Calculated properties

formula & symmetry & method & result \\
\hline
tetragonal TiMn$_{4}$Pt$_{15}$ & P4/mmm & r²SCAN & conventional cell volume 299.4 Å³; number of atoms in the cell 20; volume per atom 14.97 Å³ \\
orthorhombic Pt$_{5}$Al$_{3}$ & Cmmm & LDA & conventional cell volume 225.6 Å³; number of formula units Z 2 \\
PbHg2Se2Te & P3m1 & LDA & conventional cell volume (6 atoms) 150.6 Å³ \\
orthorhombic SrMg$_{2}$PtSn & Fmm2 & N12 & conventional cell volume (20 atoms) 480.5 Å³ \\
orthorhombic Mg$_{2}$Zn$_{3}$O$_{5}$ & Imm2 & PBEsol & conventional cell volume 237.1 Å³; number of formula units Z 2; volume per atom 11.86 Å³ \\
rhombohedral MgAcSnBr & R-3m & vdW-DF2 & conventional cell volume (hexagonal axes, 24 atoms) 863.9 Å³ \\
orthorhombic FeNiGe$_{4}$ & Cmmm & HSE06 & conventional cell volume (Z = 2) 201.9 Å³ \\
monoclinic Ag$_{6}$Cu$_{3}$Al$_{2}$In & C2/m & r²SCAN & conventional cell volume 377.9 Å³; number of atoms in the cell 24; volume per atom 15.74 Å³ \\
KMgBi & P4/nmm & revTPSS & conventional cell volume 204.4 Å³; number of atoms in the cell 6 \\
tetragonal BaSr$_{3}$AsBiO & I4mm & r²SCAN & conventional cell volume 434.2 Å³; number of atoms in the cell 14; volume per atom 31.01 Å³ \\
hexagonal Ti$_{4}$InC$_{3}$ & P6$_{3}$/mmc & r²SCAN & conventional cell volume 201.1 Å³; number of atoms in the cell 16 \\
tetragonal Au$_{12}$S$_{5}$Br$_{2}$ & I-42m & r²SCAN+rVV10 & conventional cell volume 923.8 Å³; number of atoms in the cell 38 \\
hexagonal Hf$_{6}$CrSb$_{2}$ & P-62m & r²SCAN & conventional cell volume 189.4 Å³; number of formula units Z 1 \\
ScNi4Ga & F-43m & r²SCAN & conventional cell volume (24 atoms) 300.5 Å³ \\
MgO & Fm-3m & HSE06 & conventional cell volume 74.16 Å³; number of formula units Z 4 \\
Ga5AlN6 & P3m1 & GFN1-xTB (tight binding) & conventional cell volume 153.8 Å³; number of formula units Z 1 \\
δ-calcium tellurite & - & r²SCAN+rVV10 & conventional cell volume (Z = 8) 672.0 Å³; volume per atom 16.80 Å³ \\
tetragonal Ge$_{3}$O$_{4}$ & P4$_{2}$/mbc & r²SCAN & conventional cell volume (28 atoms) 365.7 Å³; volume per atom 13.06 Å³ \\
monoclinic Pb$_{4}$Te$_{2}$BrCl$_{3}$ & Cm & LDA & conventional cell volume 604.8 Å³; number of formula units Z 2; volume per atom 30.24 Å³ \\
monoclinic NaTlGeCl$_{4}$ & P2$_{1}$/m & r²SCAN+rVV10 & conventional cell volume 395.1 Å³; number of formula units Z 2; volume per atom 28.22 Å³ \\
hexagonal Eu$_{2}$SnBi$_{3}$ & P6$_{3}$/mmc & PBE+U & conventional cell volume 413.6 Å³; number of atoms in the cell 12 \\
orthorhombic Rh$_{2}$Si & Pnma & r²SCAN+D4 & conventional cell volume 155.9 Å³; number of formula units Z 4 \\
orthorhombic HfTi$_{2}$N & Cmmm & LDA & conventional cell volume (Z = 2) 112.4 Å³ \\
tetragonal scandium niobate & P-4m2 & r²SCAN & conventional cell volume 63.55 Å³; number of formula units Z 1 \\